DFT results

At the PBEsol, with the gap widened to HSE06's level, orthorhombic Y2TeSe2 (Immm) shows an electronic permittivity with the gap widened to HSE06's of 7.3 and a static permittivity with the gap widened to HSE06's of 16.4.
According to PBEsol, with the gap widened to HSE06's, BeTe (F-43m) (carriers: electrons) has an electronic permittivity with the gap widened to HSE06's of 6.7 and a static permittivity with the gap widened to HSE06's of 7.9.